Computed values

At the r2SCAN+U level, Y2MnCrO6 (P21/c) (at 300 K) shows a frequency at which the normalised accumulated lattice thermal conductivity reaches 50% of 78 cm-1 and a frequency at which the normalised accumulated lattice thermal conductivity reaches 90% of 234 cm-1. At the r2SCAN+rVV10 level, CrSbSe4 (#12) (at a temperature of 600 K) shows a frequency at which the normalised accumulated lattice thermal conductivity reaches 50% of 49 cm-1 and a frequency at which the normalised accumulated lattice thermal conductivity reaches 90% of 101 cm-1. At the r2SCAN+U level, Mg7NiSi4O16 (P-1) (at 300 K) shows a frequency at which the normalised accumulated lattice thermal conductivity reaches 50% of 97 cm-1 and a frequency at which the normalised accumulated lattice thermal conductivity reaches 90% of 220 cm-1. According to r2SCAN meta-GGA, Dy3ReO7 (C2221) (at 600 K) has a frequency at which the normalised accumulated lattice thermal conductivity reaches 50% of 52 cm-1 and a frequency at which the normalised accumulated lattice thermal conductivity reaches 90% of 193 cm-1. At the r2SCAN meta-GGA level, the gallium aluminum phosphide GaAl3P4 (#215) (at a temperature of 600 K) shows a frequency at which the normalised accumulated lattice thermal conductivity reaches 50% of 78 cm-1 and a frequency at which the normalised accumulated lattice thermal conductivity reaches 90% of 195 cm-1. According to r2SCAN meta-GGA, the barium molybdenum oxide Ba2MoO5 (#33) (at a temperature of 300 K) has a frequency at which the normalised accumulated lattice thermal conductivity reaches 50% of 43 cm-1 and a frequency at which the normalised accumulated lattice thermal conductivity reaches 90% of 207 cm-1. According to r2SCAN meta-GGA, the ytterbium ruthenium hydride Yb2RuH6 (#225) (at a temperature of 300 K) has a frequency at which the normalised accumulated lattice thermal conductivity reaches 50% of 57 cm-1 and a frequency at which the normalised accumulated lattice thermal conductivity reaches 90% of 103 cm-1. At the r2SCAN+rVV10 level, the actinium bromide AcBr3 (#176) (at a temperature of 300 K) shows a frequency at which the normalised accumulated lattice thermal conductivity reaches 50% of 33 cm-1 and a frequency at which the normalised accumulated lattice thermal conductivity reaches 90% of 103 cm-1. According to r2SCAN meta-GGA, the barium niobium tungsten oxide Ba4Nb2WO12 (#160) (at a temperature of 600 K) has a frequency at which the normalised accumulated lattice thermal conductivity reaches 50% of 54 cm-1 and a frequency at which the normalised accumulated lattice thermal conductivity reaches 90% of 310 cm-1. According to r2SCAN+U, ZnCoO3 (C2/c) (at 600 K) has a frequency at which the normalised accumulated lattice thermal conductivity reaches 50% of 59 cm-1 and a frequency at which the normalised accumulated lattice thermal conductivity reaches 90% of 142 cm-1. At the r2SCAN meta-GGA level, CuVO3F (#2) (at a temperature of 300 K) shows a frequency at which the normalised accumulated lattice thermal conductivity reaches 50% of 81 cm-1 and a frequency at which the normalised accumulated lattice thermal conductivity reaches 90% of 333 cm-1. At the r2SCAN meta-GGA level, BiAlTeO6 (#149) (at a temperature of 600 K) shows a frequency at which the normalised accumulated lattice thermal conductivity reaches 50% of 72 cm-1 and a frequency at which the normalised accumulated lattice thermal conductivity reaches 90% of 357 cm-1. At the r2SCAN meta-GGA level, Li2CaGeO4 (#121) (at a temperature of 600 K) shows a frequency at which the normalised accumulated lattice thermal conductivity reaches 50% of 107 cm-1 and a frequency at which the normalised accumulated lattice thermal conductivity reaches 90% of 349 cm-1. According to r2SCAN+rVV10, AgCuZnSiTe4 (I-4) (at 300 K) has a frequency at which the normalised accumulated lattice thermal conductivity reaches 50% of 28 cm-1 and a frequency at which the normalised accumulated lattice thermal conductivity reaches 90% of 82 cm-1. At the r2SCAN meta-GGA level, YSiBO5 (#144) (at a temperature of 300 K) shows a frequency at which the normalised accumulated lattice thermal conductivity reaches 50% of 76 cm-1 and a frequency at which the normalised accumulated lattice thermal conductivity reaches 90% of 430 cm-1. At the r2SCAN+rVV10 level, the silver bismuth selenide AgBi5Se8 (#216) (at a temperature of 300 K) shows a frequency at which the normalised accumulated lattice thermal conductivity reaches 50% of 18 cm-1 and a frequency at which the normalised accumulated lattice thermal conductivity reaches 90% of 72 cm-1. At the r2SCAN+U+rVV10 level, NiHfCl6 (P-31c) (at 600 K) shows a frequency at which the normalised accumulated lattice thermal conductivity reaches 50% of 37 cm-1 and a frequency at which the normalised accumulated lattice thermal conductivity reaches 90% of 73 cm-1. At the r2SCAN meta-GGA level, CaAl2Se2S2 (Cccm) (at 300 K) shows a frequency at which the normalised accumulated lattice thermal conductivity reaches 50% of 61 cm-1 and a frequency at which the normalised accumulated lattice thermal conductivity reaches 90% of 305 cm-1. According to r2SCAN meta-GGA, AgAl3As2Se2 (#115) (at a temperature of 600 K) has a frequency at which the normalised accumulated lattice thermal conductivity reaches 50% of 84 cm-1 and a frequency at which the normalised accumulated lattice thermal conductivity reaches 90% of 345 cm-1. At the r2SCAN meta-GGA level, AlSiP (#156) (at a temperature of 300 K) shows a frequency at which the normalised accumulated lattice thermal conductivity reaches 50% of 100 cm-1 and a frequency at which the normalised accumulated lattice thermal conductivity reaches 90% of 203 cm-1. At the r2SCAN meta-GGA level, ScGeSbO6 (#102) (at a temperature of 300 K) shows a frequency at which the normalised accumulated lattice thermal conductivity reaches 50% of 92 cm-1 and a frequency at which the normalised accumulated lattice thermal conductivity reaches 90% of 232 cm-1. According to r2SCAN+rVV10, the tin selenide SnSe2 (#122) (at a temperature of 600 K) has a frequency at which the normalised accumulated lattice thermal conductivity reaches 50% of 29 cm-1 and a frequency at which the normalised accumulated lattice thermal conductivity reaches 90% of 88 cm-1. At the r2SCAN+U level, KNiP3O9 (#146) (at a temperature of 300 K) shows a frequency at which the normalised accumulated lattice thermal conductivity reaches 50% of 61 cm-1 and a frequency at which the normalised accumulated lattice thermal conductivity reaches 90% of 287 cm-1. According to r2SCAN meta-GGA, the sodium bismuth plutonium sulfide Na4BiPu3S8 (#166) (at a temperature of 300 K) has a frequency at which the normalised accumulated lattice thermal conductivity reaches 50% of 38 cm-1 and a frequency at which the normalised accumulated lattice thermal conductivity reaches 90% of 85 cm-1.